First-principles data

Within r2SCAN, Li2Nd2Ge3 [Cmcm, #63] is found to have a C44 of 42.4 GPa, a C55 of 67.7 GPa and a C66 of 54.7 GPa.

Rb2Ga2P2S9 [Pmn21] was studied in r2SCAN+rVV10 and r2SCAN, where its C44 equals 6.4 GPa, its C55 equals 3.3 GPa and its C66 equals 3.6 GPa.

Within r2SCAN, SrWON2 [P1, #1] is found to have a C24 of 52.5 GPa, a C25 of 0.1 GPa, a C26 of 3.4 GPa, a C34 of 21.0 GPa, a C35 of -8.0 GPa and a C36 of -2.3 GPa.

Sc3Ni2CuZn3 [P-62m, #189] was studied in r2SCAN, where its C11 equals 152 GPa, its C12 equals 78.5 GPa, its C13 equals 99.7 GPa, its C33 equals 115 GPa and its C44 equals 49.3 GPa.